Calculated properties

formula & space group & method & r2SCAN gap without SOC [eV] \\
\hline
ordered Cd$_{0.5}$Zn$_{0.5}$S & Cm, No. 8 & r2SCAN meta-GGA & 1.94 \\
K2AuSbCl6 & P1 & r2SCAN meta-GGA & 3.18 \\
ordered K$_{0.5}$Li$_{0.5}$Br & Cmcm, No. 63 & r2SCAN meta-GGA & 5.17 \\
CaAl$_2$Ge$_2$O$_8$ & P$\bar{3}$, No. 147 & r2SCAN meta-GGA & 4.50 \\